First-principles data

La2O3 (R-3) | r2SCAN+rVV10 | relative total energy (P-3m1 phase taken as zero): 123.9 meV per atom